First-principles data

| formula | symmetry | method | result | measured |
|---|---|---|---|---|
| O13Te5Y2 | P-1, triclinic | r2SCAN | high-frequency dielectric constant 4.28 | - |
| PbF2 | Fm-3m | r2SCAN | high-frequency dielectric constant 3.19 | electronic permittivity 2.9 (fluorite, approximate value) |
| ClF6HK2 | P4/mbm, tetragonal | HSE06 | high-frequency dielectric constant 2.00; minimum optical phonon frequency at q = 0 61 cm-1; highest zone-centre phonon wavenumber with the longitudinal-optical (LO) correction 1465 cm-1 | - |
| SrCaNF | R3m | r2SCAN | high-frequency dielectric constant 4.15; minimum optical phonon frequency at q = 0 130 cm-1; highest zone-centre phonon wavenumber with the longitudinal-optical (LO) correction 519 cm-1; mean infrared-active phonon frequency 161 cm-1 | - |
| lanthanum lutetium silver telluride LaLuAg2Te4 | Cmm2, orthorhombic | r2SCAN | high-frequency dielectric constant 9.48 | - |
| Na2ScIO6 | R-3 | r2SCAN | high-frequency dielectric constant 3.62; minimum optical phonon frequency at q = 0 73 cm-1; highest zone-centre phonon wavenumber with the longitudinal-optical (LO) correction 840 cm-1; mean infrared-active phonon frequency 134 cm-1 | - |
| Al2BO12P3 | C2, monoclinic | r2SCAN | high-frequency dielectric constant 2.26; minimum optical phonon frequency at q = 0 54 cm-1; highest zone-centre phonon wavenumber with the longitudinal-optical (LO) correction 1248 cm-1 | - |
| Sb2S3 | Pnma | r2SCAN | high-frequency dielectric constant 11.08 | Sb2S3 (phase not stated): electronic permittivity 7.2 (single crystal, in the basal plane, 90 K, far-infrared reflectivity) |